Simulation summary

Crystal & Space group & Case & Functional & Slab thickness between the outermost nuclei [Å] & Shortest nearest-neighbor distance [Å] \\
\hline
K2HOBr & P21/m & (100) surface, 6.3 Å film & hybrid DFT (HSE06) & 3.889 & 0.964 \\